At the DFT (r2SCAN) level, a 2D slab of PbSnS₂ (P2₁/c, No. 14) (3 monolayers) shows a calculated min. direct gap of 1.647 eV. According to AM05, KRbCdZn₂Se₄ (Cm, No. 8) has a calculated min. direct gap of 1.330 eV.